{"formula": "palladium monosilicide (PdSi)", "sg": "Pm-3m, #221", "xc": "optB88-vdW", "unit cell volume (2 atoms) [Å³]": 29.67, "volume per atom [Å³]": 14.84}
{"formula": "CaLaRu2Sn2", "sg": "P4mm, #99", "xc": "PBEsol", "unit cell volume [Å³]": 142.5, "number of atoms in the cell": 6}
{"formula": "Rb2Cu2TiS4", "sg": "P42/mcm", "xc": "HSE06", "unit cell volume [Å³]": 425.5, "number of atoms in the cell": 18}
{"formula": "BaAg2PuCl8", "sg": "P-1", "xc": "r2SCAN+U", "unit cell volume (Z = 1) [Å³]": 358.8, "volume per atom [Å³]": 29.90}
{"formula": "B2Sc2Ta", "sg": "C2/c, #15", "xc": "PET-OMat-S (machine-learned potential)", "unit cell volume (Z = 4) [Å³]": 327.4, "volume per atom [Å³]": 16.37}
{"formula": "MgNi5Zn4", "sg": "P4/mmm, #123", "xc": "r2SCAN", "unit cell volume [Å³]": 119.7, "number of formula units Z": 1}
{"formula": "K2NaNF6", "sg": "Fm-3m", "xc": "r2SCAN+D3(BJ)", "unit cell volume (40 atoms) [Å³]": 512.0}
{"formula": "AgAu2Cu2", "sg": "C2/m, #12", "xc": "PET-OMAD-S (machine-learned potential)", "unit cell volume (10 atoms) [Å³]": 147.5}